Calculated properties

Crystal; Theory; Remark; Theoretical band gap (tail states excluded) [eV]
amorphous As38Ge20S36.1Se5.9; hybrid DFT (HSE06); a learned potential made the glass; 2.098
amorphous Ga–Si–Te–Se (7 at.% Ga, 18 at.% Si, 18.8 at.% Te and 56.2 at.% Se); hybrid DFT (HSE06); a learned potential made the glass; 2.088